Simulation summary

[r²SCAN] TiRhSn (F-43m): density = 7.72 g/cc, cohesive energy = 5.09 eV/atom, density of states at the Fermi level = 0.88 per eV per atom
[r²SCAN] Y3GaO6 (Cmc21): density = 5.42 g/cc, decomposition energy (negative if stable) = 1 meV atom⁻¹, cohesive energy = 6.67 eV/atom
[r²SCAN] lithium orthovanadate (Li3VO4) (P-43n): magnetic moment per atom = 0.00 μB/atom
[LDA] Sb4Se3Te3 (P-1), Si replacing Sb (site 2 of 2), 1 in every 12 substituted: computed energy of the lowest unoccupied state relative to the highest occupied state = 0.000 eV
[diffusion Monte Carlo on cohesion (with LDA's fixed nodes)] RbKO (F-43m): diffusion Monte Carlo cohesive energy = 2.61 eV/atom
[HSE06, with the vacuum from r²SCAN+rVV10] bismoclite (bismuth oxychloride), (001) face: surface IP (HSE06) = 8.05 eV, depth of the HSE06 conduction band edge below the vacuum level at the most stable surface = 4.44 eV
[scattering in proportion to the density of states in r²SCAN with spin-orbit coupling] half-Heusler TiPdSn, temperature: 300, doping: 20: thermopower at 300 K for electron doping of 10²⁰ cm⁻³ in the DOS scattering model = -164 μV/K, Seebeck coefficient α at 300 K for 10²⁰ cm⁻³ hole doping with relaxation time τ ∝ 1/DOS = 195 μV/K
[GGA-PBE] Li5AgBi2 (I-42d): volume per atom = 19.4 Å^3/atom
[r²SCAN+rVV10] NiSi3P4 (P-43m) (remark: without LO-TO splitting): highest Γ-point phonon frequency = 509 cm-1
[GGA-PBEsol] GaBP2 (R3m), applied [0001]–[1-100] shear of +5.4%: polycrystalline shear wave velocity = 4.484 km/s, Debye temperature ΘD from the average sound velocity = 591.0 K
[PBEsol, from the optical spectrum] Li2BaPt3P3 (P-6m2), wavelength: 532, thickness: 10: free-carrier plasma frequency ωp = 4.78 eV
[GGA-PBEsol] InCu2Sb (P-6m2): bulk modulus B0 = 93 GPa